{"compound": "CuIn", "space_group": "C2/m", "method": "r2SCAN", "unit-cell volume [Å³]": 345.2, "number of atoms in the cell": 20}
{"compound": "Co3Pd5", "space_group": "Pmm2", "method": "HSE06", "remark": "doubtful: the cell isn't fully relaxed", "unit-cell volume (8 atoms) [Å³]": 113.7}
{"compound": "Ti2Sn3S7Se3", "space_group": "P3m1", "method": "MACE-MPA-0+D3(BJ) (machine-learned potential)", "unit-cell volume [Å³]": 328.2, "number of atoms in the cell": 15, "volume per atom [Å³]": 21.88}
{"compound": "KAgH3", "space_group": "I4/mmm", "method": "HSEsol", "unit-cell volume [Å³]": 267.8, "number of formula units Z": 4}
{"compound": "ScHf8TiN12", "space_group": "C2/m", "method": "LDA", "unit-cell volume [Å³]": 514.8, "number of formula units Z": 2}
{"compound": "rocksalt CsCl", "method": "PBE", "unit-cell volume [Å³]": 363.6, "number of formula units Z": 4}
{"compound": "Sm3BiO3", "space_group": "C2/m", "method": "r2SCAN", "unit-cell volume (28 atoms) [Å³]": 568.1}
{"compound": "CsCrBr4", "space_group": "C2/c", "method": "PBE", "unit-cell volume (Z = 4) [Å³]": 1107, "volume per atom [Å³]": 46.11}